| Formula | Space group | Theory | Remark | Magnetic moment [μB per formula unit] |
|---|---|---|---|---|
| Cd3HgS4 | P-3m1, no. 164 | r2SCAN+rVV10 | - | 0.00 |
| Al5Co2 | P63/mmc, no. 194 | r²SCAN | - | 0.00 |
| Co4FeMn | P3m1, no. 156 | TASK | - | 13.83 |
| F6Rb3Tl | I4/mmm, no. 139 | PBE0 | - | 0.00 |
| FeIr2Ni | P4/mmm, no. 123 | vdW-DF-C09 | not the ground state | 3.36 |
| CeSeCl | P4/nmm | GGA-PBEsol | another spin order may be lower | 0.95 |
| BF8Ta | I-42m, no. 121 | r2SCAN+rVV10 | - | 0.00 |
| elpasolite Cl6Cs2FeNa | - | mBEEF | other calculations of this phase find no net moment | 5.0 |
| La4Rh3Te4 | Imm2 | GGA-PBE | - | 0.00 |
| Cu2La3Sn2 | Immm, no. 71 | DFT-LDA | - | 0.00 |
| O4WZn | P2/c, no. 13 | r2SCAN+rVV10 | - | 0.00 |
| GdH3S3 | P63/m, no. 176 | r²SCAN | - | 7.0 |
| SiSn3 | P21/c, no. 14 | r²SCAN | - | 0.00 |
| Sr2La3NpN6 | C2/m | r²SCAN | - | 0.00 |
| full-Heusler GeRu2V | - | vdW-DF-cx | in its own antiferromagnetic order | 0.00 |
| H3Mn7Ti6 | R32, no. 155 | r²SCAN | the magnetic order is undecided | 0.00 |
| CrKO2 | P63/mmc, no. 194 | r2SCAN+rVV10 | - | 0.00 |
| Cs2CaTa2O7 | I4/mmm | r2SCAN+rVV10 | - | 0.00 |
| Al2BiLaO6 | R3, no. 146 | HSEsol | - | 0.00 |
| CrIr6Mo | P4/mmm, no. 123 | MS-PBEl | - | 2.02 |
| As2MnNiSr | I-4m2, no. 119 | LAK | doubtful | 3.02 |
| Zr2Ti5Co2Ni | P4/mbm | r²SCAN | - | 1.54 |
| CrSi3 | Pnma | r²SCAN | - | 0.00 |
| Lu3Fe2Si3 | Cmcm | r²SCAN | - | 0.00 |